Q: What does r²SCAN+rVV10 give for MoTeSe in R3m?
A: The average on-site force constant of Mo is 299 N/m, the average on-site force constant of Te is 172 N/m and the average on-site force constant of Se is 174 N/m.

Task: estimate the r2SCAN result for rock-salt LuS in Fm-3m.
Answer: average on-site force constant of Lu 105 N/m and average on-site force constant of S 154 N/m